DFT results

compound, space group, system, theory, remark, result
Al4 Ba1 S7, Pmn21, -, r2SCAN, signs depend on the cell's orientation, piezoelectric matrix element e15 (stress-charge form) 0.21 C m⁻²; piezoelectric matrix element e24 (stress-charge form) 0.12 C m⁻²; piezoelectric matrix element e31 (stress-charge form) 0.13 C m⁻²; piezoelectric matrix element e32 (stress-charge form) 0.16 C m⁻²; piezoelectric matrix element e33 (stress-charge form) -0.36 C m⁻²
HfN on ZnSe(001), -, -, r2SCAN with HSE06 band edges, this method failed a lab check: a barrier's change between two contacts on one III–V crystal; this method failed a lab check: a barrier's change between two nitrides or other such compounds on Si or Ge, electron injection barrier 1.21 eV; hole injection barrier 1.08 eV
CrNiSi, Pnma, -, r2SCAN, -, modulus of elasticity in shear 85 GPa
Ba1 Nb1 O6 Te1, P-31c, -, r2SCAN, -, "L* value 50; CIE 1976 a* coordinate 1; CIELAB b* (+ yellow, − blue) 30; C*ab 30"
Bi1 Se2 Tl1, R3m, -, PET-OMat-S (machine-learned potential), without LO-TO splitting, highest phonon wavenumber at q = 0 (without LO–TO splitting) 139 1/cm
Ta3N5 (110)/InGa3N4 (010) [wurtzite (11-20)] interface, -, -, r2SCAN+rVV10, -, ideal work of separation (W_sep) 1.80 J m⁻²; shortest film–substrate distance 1.95 angstrom; interfacial dipole shift -0.10 eV
Cu2CdSiSeS3, Cm, "Li on Cd's site, in the growth that favours it most", r2SCAN with HSE06 band edges, -, defect formation enthalpy with the Fermi energy at midgap -0.11 eV
η-Ta2N3, -, -, r2SCAN, -, E_form -1.24 eV per atom
Ba2 In6 Pd1 Rh1, Immm, "(010) face, top layer 2 In, then Ba2RhPdIn2", r2SCAN, -, scalar surface stress ½ Tr f (positive if tensile) 0.9 N/m
Al4 Co2 Mn1, R-3m, -, PBEsol, not the ground state; without LO-TO splitting, highest phonon wavenumber at q = 0 (without LO–TO splitting) 387 1/cm
Au1 Ge4 La2 Pt1, P-1, -, PBEsol, -, E_form -0.84 eV per atom
"R-3m Sb2Te3(0001) on Cmc21 Ag5SbS4(010), fit 2", -, -, r2SCAN+rVV10 with HSE06 band edges, -, barrier height for holes going from the film to the substrate 1.14 eV; barrier height for electrons going from the substrate to the film -0.131 eV
As1 Fe1 O4, P3121, -, r2SCAN+U, -, electric field gradient Vzz at Fe 2.32 ×10²¹ V/m²; asymmetry parameter of the electric field gradient at Fe 0.74; electric field gradient Vzz at As -1.02 ×10²¹ V/m²; asymmetry parameter of the electric field gradient at As 0.31; unsigned quadrupole coupling constant (QCC) of As 7.64 MHz; position of the highest-frequency peak in the arsenic NQR spectrum 3.88 MHz
"β-(InxGa1−x)2O3 (x = 0.125)/β-Ga2O3, strained to β-In0.25Ga1.75O3 (001)", -, -, a dielectric-dependent hybrid with spin–orbit coupling, -, barrier height for electrons going from the first layer to the second layer 0.106 eV; calculated Eg(first layer) 4.739 eV; calculated Eg(second layer) 4.800 eV
MnSnVO6, P312, -, r2SCAN+U+rVV10, -, largest site-resolved magnetic moment 2.60 μB; magnetisation μ0M 0.51 T; ferromagnetic stabilization energy relative to the lowest competing magnetic order 1 meV per magnetic atom
Cr1 Pt7, I4/mmm, -, PBEsol+DMFT, -, largest screened d-shell local moment in the paramagnetic phase 3.354 μB; maximum instantaneous local moment of a d shell 3.632 μB
Be1 Cu2 S3 Se1 Sn1, P1, at p = 20 GPa, r2SCAN0, -, calculated minimum direct energy gap 3.069 eV
Al1 Co2 U2, P4/mbm, "(201) face, top layer Co, then U", r2SCAN, -, surface formation energy 1.40 J m⁻²
body-centered cubic W (110)/cubic ZnS (110) interface, -, -, r2SCAN+rVV10, -, shortest film–substrate distance 2.43 angstrom; interfacial dipole shift 1.01 eV
Eu2 Mo2 O7, Fd-3m, -, r2SCAN, -, magnetic moment per atom 1.45 μB per atom
O8 P2 Si1 Sn1, C2/m, -, HSE06, -, calculated energy gap 5.56 eV
Ca1 Ce2 Cs2 Se6, C2/m, -, r2SCAN+rVV10, -, modulus of elasticity in shear 14.6 GPa; elastic modulus 37.4 GPa; negative ratio of transverse to axial strain 0.28; volumetric mass density 4.48 g/cm^3; modulus of hydrostatic compression 28.1 GPa; universal elastic anisotropy (AU) 0.87
Ga2 N5 Sc3, C2/m, -, HSE06, -, calculated minimum direct energy gap 2.666 eV
Cu1 Ni2 Y2, Immm, -, r2SCAN, -, V/N 17.8 Å3/atom